{"formula": "Zr2RuGe2", "sg": "P4/mbm", "xc": "HSE06", "cell volume V (10 atoms) [Å³]": 172.9, "volume per atom [Å³]": 17.29}
{"formula": "Ba4Ca2SnGeTe8", "sg": "C2/m, no. 12", "xc": "r²SCAN", "cell volume V [Å³]": 1197, "number of formula units Z": 2, "volume per atom [Å³]": 37.41}
{"formula": "Ni2CoS3", "sg": "P3m1, no. 156", "xc": "r²SCAN", "cell volume V [Å³]": 98.52, "number of atoms in the cell": 6}
{"formula": "Pb6S5Se", "sg": "P-3m1, no. 164", "xc": "r²SCAN", "cell volume V (Z = 1) [Å³]": 325.3, "volume per atom [Å³]": 27.11}
{"formula": "Ta3MoC4", "sg": "R-3m, no. 166", "xc": "HSE06", "cell volume V (hexagonal axes) [Å³]": 259.0, "number of atoms in the cell": 24, "volume per atom [Å³]": 10.79}
{"formula": "TiTa2O7", "sg": "Pnma", "xc": "r²SCAN+rVV10", "cell volume V (Z = 4) [Å³]": 456.4}
{"formula": "TiSnTaS6", "sg": "P3m1", "xc": "HSE06+D3(BJ)", "cell volume V (Z = 1) [Å³]": 172.9}
{"formula": "PtTiF7", "sg": "C2/c, no. 15", "xc": "HSE06+D3", "cell volume V (Z = 8) [Å³]": 972.0, "volume per atom [Å³]": 13.50}
{"formula": "cubic TiAl3", "xc": "rev-vdW-DF2", "cell volume V (Z = 1) [Å³]": 62.36}
{"formula": "W5Si2", "sg": "P4/nmm, no. 129", "xc": "r²SCAN", "cell volume V (Z = 2) [Å³]": 207.8, "volume per atom [Å³]": 14.84}
{"formula": "CaF2", "sg": "C2/m, no. 12", "xc": "r²SCAN", "cell volume V (24 atoms) [Å³]": 399.1}
{"formula": "FrRbVS3", "sg": "C2/m, no. 12", "xc": "r²SCAN+rVV10", "cell volume V (24 atoms) [Å³]": 763.2}